{"compound": "TiSn2O6", "space_group": "P42/mnm", "system": "electrons", "method": "r2SCAN + SOC", "highest power factor over relaxation time (300 K) [×10¹⁰ W/(m K² s)]": 5.0, "highest power factor over relaxation time (600 K) [×10¹⁰ W/(m K² s)]": 16, "highest power factor over relaxation time (900 K) [×10¹⁰ W/(m K² s)]": 27}
{"compound": "monoclinic SnPO3F", "space_group": "P2_1/c", "system": "mobile holes (h⁺)", "method": "HSE06 + SOC", "highest power factor over relaxation time (600 K) [×10¹⁰ W/(m K² s)]": 21, "highest power factor over relaxation time (900 K) [×10¹⁰ W/(m K² s)]": 30}
{"compound": "BaSi2O2N2", "space_group": "Pbcn", "system": "holes", "method": "HSE06 + SOC", "highest power factor over relaxation time (300 K) [×10¹⁰ W/(m K² s)]": 4.8, "highest power factor over relaxation time (600 K) [×10¹⁰ W/(m K² s)]": 13, "highest power factor over relaxation time (900 K) [×10¹⁰ W/(m K² s)]": 20}
{"compound": "Cd4Al6O12S", "space_group": "I-43m", "system": "electrons", "method": "r2SCAN + SOC", "highest power factor over relaxation time (300 K) [×10¹⁰ W/(m K² s)]": 2.6, "highest power factor over relaxation time (600 K) [×10¹⁰ W/(m K² s)]": 7.1, "highest power factor over relaxation time (900 K) [×10¹⁰ W/(m K² s)]": 13}
{"compound": "cubic RhAsTe", "space_group": "P2_13", "system": "mobile electrons", "method": "HSE06 + SOC", "highest power factor over relaxation time (300 K) [×10¹⁰ W/(m K² s)]": 23, "highest power factor over relaxation time (600 K) [×10¹⁰ W/(m K² s)]": 66, "highest power factor over relaxation time (900 K) [×10¹⁰ W/(m K² s)]": 110}
{"compound": "rhombohedral As2Se2S", "space_group": "R3m", "system": "mobile electrons", "method": "r2SCAN + SOC", "remark": "The undoped crystal's own electrons and holes change the coefficient by 10 μV/K or more up to 10¹⁹ per cm³ at 900 K, and the second set's often at heavier doping and lower temperature too. Those values hang on the gap, and on giving electrons and holes the same relaxation time. r2SCAN usually makes a gap too narrow. HSE06 gives these bands a gap of 0.97 eV", "highest power factor over relaxation time (300 K) [×10¹⁰ W/(m K² s)]": 20, "highest power factor over relaxation time (600 K) [×10¹⁰ W/(m K² s)]": 60, "highest power factor over relaxation time (900 K) [×10¹⁰ W/(m K² s)]": 100}
{"compound": "ε-V4Ag2O11", "system": "mobile electrons", "method": "r2SCAN + SOC", "remark": "The undoped crystal's own electrons and holes change the coefficient by 10 μV/K or more up to 10¹⁸ per cm³ at 600 K and up to 10¹⁹ at 900 K, and the second set's often at heavier doping and lower temperature too. Those values hang on the gap, and on giving electrons and holes the same relaxation time. r2SCAN usually makes a gap too narrow. HSE06 gives these bands a gap of 1.87 eV", "highest power factor over relaxation time (300 K) [×10¹⁰ W/(m K² s)]": 10, "highest power factor over relaxation time (600 K) [×10¹⁰ W/(m K² s)]": 16, "highest power factor over relaxation time (900 K) [×10¹⁰ W/(m K² s)]": 20}
{"compound": "orthorhombic YBi3V4O16 (yttrium bismuth vanadium oxide)", "space_group": "C222", "system": "mobile electrons", "method": "HSE06 + SOC", "highest power factor over relaxation time (300 K) [×10¹⁰ W/(m K² s)]": 14, "highest power factor over relaxation time (600 K) [×10¹⁰ W/(m K² s)]": 23, "highest power factor over relaxation time (900 K) [×10¹⁰ W/(m K² s)]": 29}
{"compound": "m-GaTe", "system": "mobile electrons", "method": "HSE06 + SOC", "highest power factor over relaxation time (300 K) [×10¹⁰ W/(m K² s)]": 12, "highest power factor over relaxation time (600 K) [×10¹⁰ W/(m K² s)]": 36, "highest power factor over relaxation time (900 K) [×10¹⁰ W/(m K² s)]": 69}
{"compound": "Ca3SnTe4", "space_group": "P4/mmm", "system": "holes", "method": "HSE06 + SOC", "highest power factor over relaxation time (with a coefficient of at least 100 microvolt per K, 900 K) [×10¹⁰ W/(m K² s)]": 24}
{"compound": "orthorhombic CdMg2SeS2", "space_group": "Cmc2_1", "system": "mobile holes (h⁺)", "method": "r2SCAN + SOC", "highest power factor over relaxation time (300 K) [×10¹⁰ W/(m K² s)]": 7.7, "highest power factor over relaxation time (600 K) [×10¹⁰ W/(m K² s)]": 19, "highest power factor over relaxation time (900 K) [×10¹⁰ W/(m K² s)]": 28}
{"compound": "MgTe", "space_group": "F-43m", "system": "electrons", "method": "r2SCAN + SOC", "highest power factor over relaxation time (300 K) [×10¹⁰ W/(m K² s)]": 9.4, "highest power factor over relaxation time (600 K) [×10¹⁰ W/(m K² s)]": 27, "highest power factor over relaxation time (900 K) [×10¹⁰ W/(m K² s)]": 51}
{"compound": "rock-salt RbI", "space_group": "Fm-3m", "system": "holes", "method": "r2SCAN + SOC", "highest power factor over relaxation time (300 K) [×10¹⁰ W/(m K² s)]": 9.7, "highest power factor over relaxation time (600 K) [×10¹⁰ W/(m K² s)]": 25, "highest power factor over relaxation time (900 K) [×10¹⁰ W/(m K² s)]": 32}
{"compound": "monoclinic Bi2ZnO4 (bismuth zinc oxide)", "space_group": "C2/m", "system": "mobile holes (h⁺)", "method": "r2SCAN + SOC", "highest power factor over relaxation time (300 K) [×10¹⁰ W/(m K² s)]": 5.7, "highest power factor over relaxation time (600 K) [×10¹⁰ W/(m K² s)]": 18, "highest power factor over relaxation time (900 K) [×10¹⁰ W/(m K² s)]": 27}
{"compound": "monoclinic MgSrP2O7", "space_group": "P2_1/c", "system": "mobile electrons", "method": "HSE06 + SOC", "highest power factor over relaxation time (300 K) [×10¹⁰ W/(m K² s)]": 2.9, "highest power factor over relaxation time (600 K) [×10¹⁰ W/(m K² s)]": 8.1, "highest power factor over relaxation time (900 K) [×10¹⁰ W/(m K² s)]": 14}
{"compound": "monoclinic La2PdS3 (lanthanum palladium sulfide)", "space_group": "C2/c", "system": "mobile electrons", "method": "r2SCAN + SOC", "highest power factor over relaxation time (300 K) [×10¹⁰ W/(m K² s)]": 3.1, "highest power factor over relaxation time (600 K) [×10¹⁰ W/(m K² s)]": 8.7, "highest power factor over relaxation time (900 K) [×10¹⁰ W/(m K² s)]": 15}
{"compound": "rhombohedral CsLaS2 (cesium lanthanum sulfide)", "space_group": "R-3m", "system": "mobile holes (h⁺)", "method": "HSE06 + SOC", "highest power factor over relaxation time (300 K) [×10¹⁰ W/(m K² s)]": 24, "highest power factor over relaxation time (600 K) [×10¹⁰ W/(m K² s)]": 45, "highest power factor over relaxation time (900 K) [×10¹⁰ W/(m K² s)]": 56}
{"compound": "trigonal Zn2SrBaO2Te2", "space_group": "P3m1", "system": "mobile electrons", "method": "HSE06 + SOC", "highest power factor over relaxation time (300 K) [×10¹⁰ W/(m K² s)]": 16, "highest power factor over relaxation time (600 K) [×10¹⁰ W/(m K² s)]": 48, "highest power factor over relaxation time (900 K) [×10¹⁰ W/(m K² s)]": 83}
{"compound": "vysotskite (PdS)", "system": "mobile electrons", "method": "HSE06 + SOC", "highest power factor over relaxation time (300 K) [×10¹⁰ W/(m K² s)]": 2.9, "highest power factor over relaxation time (600 K) [×10¹⁰ W/(m K² s)]": 7.9, "highest power factor over relaxation time (900 K) [×10¹⁰ W/(m K² s)]": 19}
{"compound": "cubic NaBa4Bi3O12 (sodium barium bismuth oxide)", "space_group": "Im-3m", "system": "mobile electrons", "method": "r2SCAN + SOC", "highest power factor over relaxation time (300 K) [×10¹⁰ W/(m K² s)]": 2.3, "highest power factor over relaxation time (600 K) [×10¹⁰ W/(m K² s)]": 6.3, "highest power factor over relaxation time (900 K) [×10¹⁰ W/(m K² s)]": 11}
{"compound": "tetragonal Ag2MgSnTe4 (silver magnesium tin telluride)", "space_group": "I-4", "system": "mobile electrons", "method": "HSE06 + SOC", "highest power factor over relaxation time (300 K) [×10¹⁰ W/(m K² s)]": 4.9, "highest power factor over relaxation time (600 K) [×10¹⁰ W/(m K² s)]": 14, "highest power factor over relaxation time (900 K) [×10¹⁰ W/(m K² s)]": 23}
{"compound": "tetragonal CuZn2GaTe4 (copper zinc gallium telluride)", "space_group": "I-42m", "system": "mobile holes (h⁺)", "method": "r2SCAN + SOC", "remark": "The undoped crystal's own electrons and holes change the coefficient by 10 μV/K or more up to 10¹⁸ per cm³ at 900 K, and the second set's often at heavier doping and lower temperature too. Those values hang on the gap, and on giving electrons and holes the same relaxation time. r2SCAN usually makes a gap too narrow. HSE06 gives these bands a gap of 1.54 eV", "highest power factor over relaxation time (with a coefficient of at least 100 microvolt per K, 600 K) [×10¹⁰ W/(m K² s)]": 16, "highest power factor over relaxation time (with a coefficient of at least 100 microvolt per K, 900 K) [×10¹⁰ W/(m K² s)]": 33}
{"compound": "monoclinic Ca2YNbO6 (calcium yttrium niobium oxide)", "space_group": "P2_1/c", "system": "mobile holes (h⁺)", "method": "r2SCAN + SOC", "highest power factor over relaxation time (300 K) [×10¹⁰ W/(m K² s)]": 18}
{"compound": "rhombohedral Bi2Se3", "space_group": "R-3m", "system": "electrons", "method": "r2SCAN + SOC", "remark": "The undoped crystal's own electrons and holes change the coefficient by 10 μV/K or more up to 10¹⁸ per cm³ at 300 K, up to 10¹⁹ at 600 K and up to 10¹⁹ at 900 K, and the second set's often at heavier doping and lower temperature too. Those values hang on the gap, and on giving electrons and holes the same relaxation time. r2SCAN usually makes a gap too narrow. HSE06 gives these bands a gap of 0.09 eV", "highest power factor over relaxation time (with a coefficient of at least 100 microvolt per K, 300 K) [×10¹⁰ W/(m K² s)]": 1.6, "highest power factor over relaxation time (with a coefficient of at least 100 microvolt per K, 600 K) [×10¹⁰ W/(m K² s)]": 6.7}
{"compound": "tetragonal ordered ZnTe0.5Se0.5", "space_group": "I-42d", "system": "mobile holes (h⁺)", "method": "r2SCAN + SOC", "highest power factor over relaxation time (300 K) [×10¹⁰ W/(m K² s)]": 6.2, "highest power factor over relaxation time (600 K) [×10¹⁰ W/(m K² s)]": 19, "highest power factor over relaxation time (900 K) [×10¹⁰ W/(m K² s)]": 37}
{"compound": "triclinic CaSi2O5", "system": "mobile holes (h⁺)", "method": "HSE06 + SOC", "highest power factor over relaxation time (300 K) [×10¹⁰ W/(m K² s)]": 8.2, "highest power factor over relaxation time (600 K) [×10¹⁰ W/(m K² s)]": 11, "highest power factor over relaxation time (900 K) [×10¹⁰ W/(m K² s)]": 13}
{"compound": "trigonal CuYSeS", "space_group": "P3m1", "system": "mobile electrons", "method": "HSE06 + SOC", "highest power factor over relaxation time (300 K) [×10¹⁰ W/(m K² s)]": 40, "highest power factor over relaxation time (600 K) [×10¹⁰ W/(m K² s)]": 82, "highest power factor over relaxation time (900 K) [×10¹⁰ W/(m K² s)]": 120}
{"compound": "K2CdCr2O8·2H2O", "space_group": "P-1", "system": "electrons", "method": "HSE06 + SOC", "highest power factor over relaxation time (300 K) [×10¹⁰ W/(m K² s)]": 8.7, "highest power factor over relaxation time (600 K) [×10¹⁰ W/(m K² s)]": 10, "highest power factor over relaxation time (900 K) [×10¹⁰ W/(m K² s)]": 9.9}
{"compound": "orthorhombic GaLaOSe2", "space_group": "Pca2_1", "system": "mobile holes (h⁺)", "method": "HSE06 + SOC", "highest power factor over relaxation time (300 K) [×10¹⁰ W/(m K² s)]": 3.3, "highest power factor over relaxation time (600 K) [×10¹⁰ W/(m K² s)]": 11, "highest power factor over relaxation time (900 K) [×10¹⁰ W/(m K² s)]": 20}
{"compound": "Cs2AgNbS4", "space_group": "Fddd", "system": "holes", "method": "HSE06 + SOC", "highest power factor over relaxation time (300 K) [×10¹⁰ W/(m K² s)]": 16, "highest power factor over relaxation time (600 K) [×10¹⁰ W/(m K² s)]": 28, "highest power factor over relaxation time (900 K) [×10¹⁰ W/(m K² s)]": 37}
{"compound": "YInS2", "space_group": "R3m", "system": "electrons", "method": "r2SCAN + SOC", "remark": "The undoped crystal's own electrons and holes change the coefficient by 10 μV/K or more up to 10¹⁸ per cm³ at 900 K, and the second set's often at heavier doping and lower temperature too. Those values hang on the gap, and on giving electrons and holes the same relaxation time. r2SCAN usually makes a gap too narrow. HSE06 gives these bands a gap of 1.46 eV", "highest power factor over relaxation time (300 K) [×10¹⁰ W/(m K² s)]": 21, "highest power factor over relaxation time (600 K) [×10¹⁰ W/(m K² s)]": 50, "highest power factor over relaxation time (900 K) [×10¹⁰ W/(m K² s)]": 70}
{"compound": "rhombohedral KCd4As3 (potassium cadmium arsenide)", "space_group": "R-3m", "system": "mobile holes (h⁺)", "method": "r2SCAN + SOC", "remark": "The undoped crystal's own electrons and holes change the coefficient by 10 μV/K or more up to 10¹⁹ per cm³ at 300 K, up to 10²⁰ at 600 K and up to 10²⁰ at 900 K, and the second set's often at heavier doping and lower temperature too. Those values, of which some even have their sign reversed, hang on the gap, and on giving electrons and holes the same relaxation time. r2SCAN usually makes a gap too narrow", "highest power factor over relaxation time (with a coefficient of at least 100 microvolt per K, 300 K) [×10¹⁰ W/(m K² s)]": 3.6, "highest power factor over relaxation time (with a coefficient of at least 100 microvolt per K, 600 K) [×10¹⁰ W/(m K² s)]": 13, "highest power factor over relaxation time (with a coefficient of at least 100 microvolt per K, 900 K) [×10¹⁰ W/(m K² s)]": 26}